chalcopyrite CdSnAs2 [I-42d], neutral Sn vacancy, Sn-rich by r²SCAN+rVV10 (remark: ends as As on Sn's site beside a vacancy of As) → unrelaxed E_form 4.53 eV